Simulation summary

PBEsol+DMFT predicts that a (110)-oriented surface of AlCuPtTi [F-43m, cubic] (4.3 Å slab) has a Sommerfeld coefficient γ of 8.584 mJ/(mol K²). PBEsol+DMFT predicts that Pt2Mo2Se5Te3 [P3m1, trigonal] has a Sommerfeld coefficient γ of 19.55 mJ/(mol K²). PBEsol+DMFT predicts that LaZrNi2 [Amm2] has a Sommerfeld coefficient γ of 9.608 mJ/(mol K²). PBEsol+DMFT predicts that VSnS4 [Imma] has a Sommerfeld coefficient γ of 28.542 mJ/(mol K²). PBEsol+DMFT gives MoTa2ZrSi2 [Cm, monoclinic] a Sommerfeld coefficient γ of 8.082 mJ/(mol K²). PBEsol+DMFT gives a (001)-oriented surface of AgTiZr [P4/nmm, tetragonal] (9.3 Å slab) a Sommerfeld coefficient γ of 12.258 mJ/(mol K²). PBEsol+DMFT gives Sn4IrCo3Mg4 [I-42m, tetragonal] a Sommerfeld coefficient γ of 29.81 mJ/(mol K²). PBEsol+DMFT gives TiZr2CN2 [P3m1, trigonal] (under +3.6% shear between [0001] and [1-100]) a Sommerfeld coefficient γ of 4.914 mJ/(mol K²). PBEsol+DMFT predicts that Mn3Co [P4/nmm, tetragonal] has a Sommerfeld coefficient γ of 22.024 mJ/(mol K²). PBEsol+DMFT gives WMoSiGe3 [Cm] a Sommerfeld coefficient γ of 2.238 mJ/(mol K²). PBEsol+DMFT gives Ni5Co [P2/m, monoclinic] a Sommerfeld coefficient γ of 132.60 mJ/(mol K²). PBEsol+DMFT gives titanium cobalt antimonide (TiCoSb) [P4/nmm, tetragonal] a Sommerfeld coefficient γ of 3.648 mJ/(mol K²).